[DFT-r2SCAN] Mg2RuB6 (Pbam): resistivity–mean free path product along the worst axis = 51.5 ×10⁻¹⁶ Ω m²
[DFT-r2SCAN] orthorhombic CuPdSbS₃ (P2₁2₁2₁): rigidity modulus = 23.8 GPa, Young's modulus (Y) = 62.5 GPa, Poisson's ratio = 0.31, calculated density = 5.35 g/cm3, bulk modulus under hydrostatic loading = 52.4 GPa, Ranganathan–Ostoja-Starzewski anisotropy index = 0.65